HISS run on Ca6Al2O in Fm-3m finished: density of electronic states g(E) within roughly 0.2 eV on either side of the Fermi level = 0.854 states/eV per atom, elastic tensor component C11 = 12.34 GPa, elastic tensor component C12 = 50.16 GPa, elastic tensor component C44 = 38.79 GPa
r²SCAN run on ScZr2 in Cmcm finished: volume-specific absorption cross-section σ_abs/V of a small sphere in H₂O (400–700 nm) = 13 μm²/μm³, volume-specific absorption cross-section σ_abs/V of a small sphere in H₂O (700–1350 nm) = 4.8 μm²/μm³
LDA run on SrHfO3 in R-3c finished: theoretical E_gap = 4.07 eV [experiment: SrHfO3 (cubic perovskite, Pm-3m): band gap 6.1 eV]
r2SCAN+rVV10 run on IrIn6Sb2 in P-62m finished: Ir 5d projected DOS at the Fermi level (states/eV per Ir atom) = 0.43, In 5s projected DOS at the Fermi level (states/eV per In atom) = 0.13, In 5p projected DOS at the Fermi level (states/eV per In atom) = 0.18, Sb 5s projected DOS at the Fermi level (states/eV per Sb atom) = 0.069, Sb 5p projected DOS at the Fermi level (states/eV per Sb atom) = 0.24
r²SCAN run on LaZrIr in P4/nmm finished: Im ε_inter at ħω = 0.5 eV = 41, Im ε_inter at ħω = 0.75 eV = 21, Im ε_inter at ħω = 1 eV = 14, Im ε_inter at ħω = 1.25 eV = 16, Im ε_inter at ħω = 1.5 eV = 21, Im ε_inter at ħω = 2 eV = 14
LDA run on TiPtGe in P-6m2 finished: atomic volume = 14.8 Å3/atom
PET-OMat-S+D3(BJ) (machine-learned potential) run on C5H5NTe3 in P-1 finished: atomic volume = 13.8 Å3/atom
r²SCAN run on Mg3BN3 in P4/mmm, -3% biaxial strain in the (001) plane, other dimensions held finished: strain energy = 21.54 meV atom⁻¹, average in-plane stress (tensile positive) = -11.35 GPa
r2SCAN+U run on MnO2 in I4/m finished: band gap pressure coefficient = 22.5 meV/GPa, theoretical band gap volume deformation potential = -3.06 eV, theoretical aV (lowest direct gap) = -3.24 eV, volume dependence of the magnetic moment, ∂ln m/∂ln V = 0.52, incompressibility K = 136 GPa [experiment: MnO2 (phase not stated): bulk modulus 340 GPa (polycrystal, adiabatic, Birch-Murnaghan fit, initial density 4.31 g/cm3, shock-wave Hugoniot)]
r2SCAN+rVV10 run on BiIn2Te3 in Immm, Cl_i finished: change in cell volume induced by one extra chlorine atom = 47.3 Å3, change in the cell's net magnetic moment due to a single chlorine interstitial = 0.00 μB
TM run on BaCa3Ge2(0 1 0) slab in Pmc2_1, 9.0 Å thick layer finished: theoretical E_gap = 0.20 eV
HISS run on MnGa2SbO8 in Cmmm (remark: doubtful: the cell's symmetry or starting geometry may have kept it from a lower structure) finished: density of electronic states g(E) within roughly 0.4 eV on either side of the Fermi level = 0.114 states/eV per atom, spin polarization around the Fermi energy = 100 %
HSE06 run on LaNiO3 in P4/mbm finished: theoretical single-spin-channel band gap = 3.62 eV
r²SCAN run on ScZr5Al2 in Pbam finished: volume-specific absorption cross-section σ_abs/V of a small sphere in H₂O (400–700 nm) = 15 μm²/μm³, volume-specific absorption cross-section σ_abs/V of a small sphere in H₂O (700–1350 nm) = 4.2 μm²/μm³
r2SCAN+rVV10 run on Sr8Sb4SeS(1 1 2) slab in I-4 (remark: may be polar) finished: surface energy = 0.68 J/m²
HSE06 run on MgPa2O6 in Pnnm finished: theoretical minimum direct band gap = 4.71 eV, theoretical Eg (with SOC) = 4.43 eV, theoretical lowest direct bandgap including spin-orbit interaction = 4.43 eV
HSE06 run on YbMn4Be10As10 in C2/m finished: theoretical E_gap = 0.70 eV
HSE06 run on MnAs2F12 in P-1 finished: magnetic moment per atom = 0.33 μB per atom
HSE06+SOC run on chalcopyrite BeSnAs2 in I-42d, electrons finished: maximum power factor divided by relaxation time at 300 K = 16 ×10¹⁰ W/(m K² s), maximum power factor divided by relaxation time at 600 K = 59 ×10¹⁰ W/(m K² s), maximum power factor divided by relaxation time at 900 K = 110 ×10¹⁰ W/(m K² s)
r²SCAN run on Rb2Ti(PO4)2 in P-3 finished: VB1–VB2 splitting = 0.00 eV
r²SCAN run on Sr3BiMnFeTa2O12 in Cc finished: heat of formation = -2.72 eV per atom
r²SCAN run on LaPt2Si2(1 1 2) slab in I4/mmm finished: vacuum work function = 3.97 eV
Boltzmann equation in r2SCAN run on Sr3Nb4O8Te in P2_1/m, temperature: 300 finished: average frequency-normalised phonon linewidth at 300 K (Boltzmann transport, r2SCAN) = 0.86 %, relative coherence contribution to the lattice thermal conductivity at 300 K (BTE, r2SCAN) = 3.32 %
r2SCAN+U run on Ba2Ni3F10 in C2/m finished: heat of formation = -3.09 eV per atom